Calculated properties

AlGeO3 [P-31m] / r²SCAN / hole polaron level above the VBM: 1.15 eV / energy gain upon hole self-trapping: 0.228 eV
Ti3V2Mo3 [Immm] / r²SCAN / Drude plasma frequency: 4.88 eV / square root of the mean-square Fermi velocity: 3.28 ×10⁵ m/s / bulk resistivity × electron mean free path: 7.27 ×10⁻¹⁶ Ω m² / lowest plasma frequency ω_p: 4.17 eV / highest plasma frequency ω_p in any direction: 5.71 eV / ρ × λ (best axis): 5.11 ×10⁻¹⁶ Ω m²